We ran r²SCAN+U on monoclinic Na2FeO3 in C2/c, no. 15 and found that its ρ_calc is 3.35 g/cc.

When orthorhombic LiFeNbO4 in Imm2, no. 44 is calculated with r²SCAN+U, the ρ_calc is 4.75 g/cc.

We ran PW91 on tetragonal TiRhAl2 in P4/mmm, no. 123 and found that its cell volume per atom is 15 Å³/atom.

When WMoGe in R3m is calculated with PET-OMat-S (machine-learned potential) (remark: without LO-TO splitting), the highest Γ-point phonon frequency is 250 1/cm.

When rhombohedral Rb4BeP2 in R-3m, no. 166 is calculated with an independent-particle absorption spectrum (r²SCAN+rVV10, shifted to HSE06's gap) (remark: by direct transitions alone, 0.78 eV above the indirect gap), the absorption onset (α = 1 μm⁻¹) is 2.45 eV.

We ran DFT-HSE06 on monoclinic Fe(OH)2F in C2, no. 5 and found that its HSE06 mean altermagnetic band splitting is 0.071 eV.

We ran DFT-PBEsol on tetragonal CaNiGeH in P4/nmm, no. 129 and found that its electrical resistivity of a square nanowire 8 nm wide at room temperature is 25.2 μΩ-cm.

We ran r²SCAN+rVV10 on orthorhombic Y2MnS4 in Cmc21, no. 36 and found that its ρ_calc is 4.02 g/cc, its energy relative to competing phases is 25 meV/atom and its cohesive energy is 5.52 eV atom⁻¹. In experiments on Y2MnS4 (Cmc21), the density is 3.94 g/cm³ (MnY2S4 type).

When LaAlO3 in P-6m2 is calculated with PET-OMat-S (machine-learned potential) (remark: doubtful: the cell is unstable against strain in DFT), the C11 is 178.0 GPa, the C12 is 119.3 GPa, the C13 is 39.91 GPa, the C33 is 333.4 GPa and the C44 is -297.3 GPa.

When monoclinic SrSiOS2 in P21, no. 4 is calculated with DFT-HSE06, the computed band-gap energy is 5.0 eV.

We ran DFT-r2SCAN on ScMnNi4 in P63mc and found that its cell volume per atom is 13 Å³/atom.

When tetragonal K2HF in P4/mmm, no. 123 is calculated with DFT-PBEsol, the ρ_calc is 2.075 g/cc, the average nearest-neighbor distance is 2.694 Å, the average distance from F to its 6 nearest neighbors is 2.698 Å and the average distance from H to its 6 nearest neighbors is 2.698 Å.